With r2SCAN meta-GGA, we obtain for Sr<sub>3</sub>Nb<sub>2</sub>O<sub>8</sub> [R-3m] (remark: elastically unstable) an elastic constant (C11) of 107 GPa, an elastic constant (C12) of 47.4 GPa, an elastic constant (C13) of 72.1 GPa, an elastic constant (C33) of 221 GPa, an elastic constant (C44) of -6.2 GPa and an elastic constant (C14) of -0.2 GPa.

With r²SCAN+rVV10, we obtain for La<sub>3</sub>GaBr<sub>3</sub> [Pm-3m] a colour CIELAB (L*) of 65, a colour CIELAB (a*) of 3, a colour CIELAB (b*) of 4 and a colour CIELAB (C*) of 5.

Calculations on K2NiF4-type Ba<sub>2</sub>SnO<sub>4</sub> with r2SCAN meta-GGA yield a static dielectric constant of 17.4.

Calculations on CaMgTe<sub>2</sub> [P4/mmm] with DFT-LDA (remark: doubtful: the gap is so narrow that the bands may be crossed or inverted) yield a computed band gap of 0.04 eV.

Calculations on YNi<sub>4</sub>Zn<sub>8</sub> [I4/mmm] with r2SCAN meta-GGA (remark: metallic, and in good metals electrons carry most of the heat) yield a bulk over shear modulus of 2.39, a longitudinal sound speed of 4.99 km/s, a transverse sound speed of 2.58 km/s, a mean sound speed of 2.89 km/s, a Debye temperature of 360 K and a minimum lattice thermal conductivity of 0.99 W/(m K).

Calculations on Se<sub>0.36</sub>Ge<sub>0.32</sub>Sb<sub>0.32</sub> glass with r²SCAN+rVV10 (remark: a learned potential made the glass) yield a density of 5.310 g/cm³, a Young's modulus of 31.858 GPa, a mean coordination of 3.030, a mean bond length of 2.611 Å and a formation energy of -0.037 eV/atom.

Calculations on a 4H-SiC channel with an amorphous Si<sub>0.8</sub>Be<sub>0.2</sub>O<sub>1.8</sub> dielectric with r²SCAN with hybrid band edges (remark: a learned potential made the glass) yield a hole barrier of 3.393 eV.

With r2SCAN meta-GGA, we obtain for Co<sub>2</sub>SbTe<sub>3</sub> [Pm] a resistivity times mean free path along worst axis of 36.5 ×10⁻¹⁶ Ω m² and a spin polarisation of current of 96 %.

With r2SCAN meta-GGA, we obtain for BaInSi [Imma] a mean interband ε2 from 800 to 2500 nm of 21.

Calculations on Ba<sub>2</sub>YAu<sub>5</sub>S<sub>6</sub> [C2/m] (cell parameters taken from Ba<sub>2</sub>YAg<sub>5</sub>S<sub>6</sub>) with r2SCAN meta-GGA yield a lowest optical phonon at the zone centre (negative if imaginary) of -40.47 cm⁻¹.

Calculations on LiHF [Fmmm] with r²SCAN+rVV10 shifted to the HSE06 gap yield a refractive index at long wavelengths of 1.36, an electronic permittivity of 1.84, a refractive index at 589 nm of 1.36, a birefringence at long wavelengths of 0.043, a birefringence at 589 nm of 0.045 and a Abbe number of 100.

With HSE06 hybrid DFT, we obtain for Ni replacing Cu (Ni<sub>Cu</sub>) in stannite-type Cu<sub>2</sub>CdSiTe<sub>4</sub> a transition level above valence band (+1/0) of 0.04 eV and a transition level below conduction band (+1/0) of 1.25 eV.

Calculations on 4H-Au with TM yield a density of states within about 0.2 eV of the Fermi level of 0.289 states/eV per atom and a mean Fermi velocity of 13.10 10⁵ m/s.

Calculations on RbAgSeCl₆ [P312, No. 149] with r²SCAN+rVV10 yield a computed least direct gap of 2.21 eV.

Calculations on Na<sub>3</sub>CrCl<sub>6</sub> [P-31c] (300 K) with r²SCAN+U yield a frequency below which heat is carried in 100 nm grains (50%) of 35 cm-1 and a frequency below which heat is carried in 100 nm grains (90%) of 131 cm-1.

With r2SCAN meta-GGA, we obtain for the (010) surface of Zr6O2N [Pnnm] (ending in Zr over 2 Zr) a surface energy of 2.06 J/m².

Calculations on ScCoSi [P4/nmm] with MS0 yield a computed band gap of 0.00 eV.

With r2SCAN meta-GGA, we obtain for SrMg<sub>2</sub>In<sub>6</sub> [Immm] a field gradient Vzz (Sr) of 3.28 ×10²¹ V/m², a field gradient's asymmetry (Sr) of 0.54, a quadrupole coupling size (Sr) of 24.2 MHz, a highest NQR line (Sr) of 3.94 MHz, a field gradient Vzz (Mg) of -0.64 ×10²¹ V/m² and a field gradient's asymmetry (Mg) of 0.05.

Calculations on epsilon-TiO with r2SCAN meta-GGA yield a formation energy of -2.80 eV per atom. In experiments on TiO (phase not stated), the formation enthalpy is -519.7 kJ/mol (298 K).

Calculations on YTi<sub>2</sub>Pt<sub>2</sub>In<sub>3</sub> [Amm2] with r2SCAN meta-GGA yield a formation energy of -0.70 eV per atom.

Calculations on TbMo<sub>2</sub>SbO<sub>9</sub> [C2/c] with r2SCAN meta-GGA (remark: 4f levels left out) yield an energy above hull of 0.0 meV/atom, a density of 5.02 g/cm³ and a formation energy with spin-orbit coupling of -2.390 eV/atom.

Calculations on Ag<sub>4</sub>CuAuV<sub>2</sub>Te<sub>8</sub> [I-4m2] with MS-B86bl (remark: doubtful: it includes the strain energy of another functional's geometry) yield a formation energy of -0.22 eV per atom.

Calculations on Fe<sub>3</sub>Sn<sub>2</sub>S<sub>2</sub> [R-3m] with r2SCAN meta-GGA yield a resistivity times mean free path along worst axis of 25.0 ×10⁻¹⁶ Ω m² and a spin polarisation of current of 67 %.

With r²SCAN with HSE06 band edges, we obtain for a S-on-Zn antisite defect (S<sub>Zn</sub>) in Zn<sub>2</sub>SeS [R3m] (3a (0, 0, 0), allowed μ<sub>i</sub> giving the lowest defect ΔH<sub>f</sub>) (remark: further charges may be stable) a formation energy with Fermi level in mid gap of 2.60 eV.